Calculated properties

| formula | space group | method | result |
|---|---|---|---|
| 2H-Si0.5Ge0.5 | - | r²SCAN | conventional cell volume (4 atoms) 85.20 Å³ |
| orthorhombic ordered CdSe0.5S0.5 | Pna21 | r²SCAN+rVV10 | unit-cell volume (16 atoms) 426.7 Å³ |
| monoclinic Ca2 N8 Si5 | Cc | r²SCAN | volume of the conventional unit cell (Z = 4) 719.4 Å³ |
| trigonal Ge1 I2 La2 | P-3m1 | r²SCAN+rVV10 | volume of the unit cell 188.5 Å³; number of formula units Z 1 |
| tetragonal Cl1 Hg1 | I4/mmm | r²SCAN+rVV10 | unit cell volume 215.7 Å³; number of atoms in the cell 8; volume per atom 26.96 Å³ |
| tetragonal Al2 Co1 Ir2 Ni1 Zr2 | P-4m2 | PET-OMat-S (machine-learned potential) | volume of the unit cell (8 atoms) 122.5 Å³ |
| In5P2Sb3 | Imm2 | PET-MAD-S 1.6 (machine-learned potential) | cell volume 618.0 Å³; number of atoms in the cell 20 |
| β-Ge3N4 | P63/m | PBE | cell volume V (14 atoms) 182.3 Å³; volume per atom 13.02 Å³ |